DFT results

We ran r2SCAN+U on Sr2VMoO6 [Cmmm] and found that its Bader partial charge averaged over Sr sites is 1.64 e, its Bader partial charge averaged over V sites is 2.18 e, its Bader partial charge averaged over Mo sites is 2.38 e and its Bader partial charge averaged over O sites is -1.31 e.
We ran WC on hexagonal YNi$_{2}$Ga [P6$_{3}$/mmc, no. 194] and found that its mean density of states in a window of roughly ±0.2 eV centred on E$_{F}$ is 0.583 states/eV per atom.
We ran r²SCAN on Li14Mn2S9 [P-3] and found that its mean Li Bader volume is 3.6 Å³, its mean Mn Bader volume is 13.7 Å³ and its mean S Bader volume is 38.4 Å³.
When tetragonal CoRuAu$_{2}$ [I$\bar{4}$m2, no. 119] is calculated with PBEsol+DMFT, the largest long-lived d-shell local moment in the paramagnetic state is 1.725 μ_B and the highest instantaneous on-site magnetic moment of the d electrons is 1.937 μ_B.
When orthorhombic Ti$_{3}$Ru$_{4}$Pt [Pmmm, no. 47] is calculated with GGA-PBEsol, the lowest optical phonon frequency at Γ (imaginary shown as negative) is -50.77 cm⁻¹.
We ran HSE06 on triclinic AcTcO$_{4}$F$_{2}$ [P1, no. 1] and found that its calculated minimum direct energy gap is 4.90 eV.
When monoclinic Ba$_{2}$Ag$_{2}$CuZnF$_{14}$ [C2/c, no. 15] is calculated with r²SCAN, the C$_{11}$ is 86.4 GPa, the C$_{12}$ is 52.2 GPa, the C$_{13}$ is 38.1 GPa, the C$_{22}$ is 109 GPa, the C$_{23}$ is 53.0 GPa and the C$_{33}$ is 91.1 GPa.
We ran HSE06 on monoclinic Ba$_{2}$BiNbO$_{6}$ [C2/m, no. 12] and found that its lattice parameter a is 10.43 Å, its length of lattice vector b is 6.029 Å, its c-axis length is 6.086 Å, its D$_{calc}$ is 7.150 g cm⁻³, its mean nearest-neighbor separation is 2.163 Å and its conventional unit cell angle β is 125.3 °.
When In0.25Al0.1875Ga0.5625N/AlN on GaN(0001) is calculated with HSE06 + spin-orbit coupling (remark: this method failed a lab check: barrier for holes), the valence-band offset (In$_{0.25}$Al$_{0.1875}$Ga$_{0.5625}$N minus AlN) is 0.572 eV.
We ran r2SCAN+rVV10 on monoclinic RbAgSrCl$_{4}$ [P2$_{1}$/m, no. 11] and found that its conduction-band density-of-states effective mass is 0.46 m₀, its effective density of states for electrons at room temperature is 7.9e+18 cm^-3, its energy separation to the next conduction band is 1.38 eV, its effective mass of a hole (m*$_{h}$) is 2.2 m₀, its density-of-states mass m$_{d}$* for holes is 5.9 m₀ and its effective DOS N$_{v}$ (T = 300 K) is 3.6e+20 cm^-3.
We ran r²SCAN on trigonal LaAu$_{2}$AgGa$_{2}$ [P$\bar{3}$m1, no. 164] and found that its mean density of states in a window of roughly ±0.2 eV centred on E$_{F}$ is 0.478 states/eV per atom, its direction-averaged ω$_{p}$ is 5.098 eV, its ω$_{p}$ (basal plane) is 5.942 eV, its ħω_p,c is 2.714 eV, its direction-averaged resistivity scaling figure of merit (ρ$_{0λ}$) is 13.18 10⁻¹⁶ Ω m² and its bulk resistivity × MFP, basal plane is 10.04 10⁻¹⁶ Ω m².
We ran r2SCAN shifted to the HSE06 gap on monoclinic RbTmP$_{4}$O$_{12}$ [P2$_{1}$/c, no. 14] and found that its long-wavelength refractive index is 1.61, its clamped-ion dielectric permittivity ε(∞) is 2.60, its refractive index at a wavelength of 589 nm is 1.62, its long-wavelength refractive-index anisotropy is 0.008, its birefringence (λ = 589 nm) is 0.009 and its Abbe no. is 82.
When the Li$_{\mathrm{Mg}}$ defect in chalcopyrite magnesium germanium diphosphide (under the most favorable growth conditions for the defect) is calculated with r2SCAN with HSE06 band edges (remark: further charges may be stable), the formation energy (E$_{F}$ = E$_{g}$/2) is 0.72 eV.
When TlCrBr3 [Pm-3m] is calculated with r2SCAN+U+rVV10, the volume magnetization μ$_{0M}$ is 0.33 T and the P(E$_{F}$) is 100 %.
When diffusion of the Mn$_{\mathrm{Ti}}$-V$_{\mathrm{Ti}}$ complex in hcp titanium [P6$_{3}$/mmc, no. 194] is calculated with r²SCAN, the migration barrier in the (0 0 1) plane is 0.84 eV, the maximum saddle-point energy of jumps in which the solute moves is 0.84 eV, the three-dimensional diffusion barrier (upper limit) is 0.94 eV, the diffusivity activation energy E$_{A}$ is 3.09 eV, the single-vacancy formation energy is 2.34 eV and the E$_{b}$ (solute–vacancy, positive = attractive) is 0.10 eV. Experiment gives Ti (β, Im-3m) an activation energy of diffusion of 1.4874 eV (for Mn, below about 1200 C, radioactive tracer).
We ran r²SCAN on HgCl2 [P42/mnm] and found that its D$_{calc}$ is 5.21 g cm⁻³, its ΔE vs. competing phases is 8 meV atom⁻¹ and its E$_{coh}$ is 1.81 eV/atom. Experimentally, HgCl2 (Pnma) has a cohesive energy of 529 kJ/mol (enthalpy of atomisation at 298.15 K). Experimentally, HgCl2 (orthorhombic, Pnma) has a density of 5.44 g/cm³ (298 K).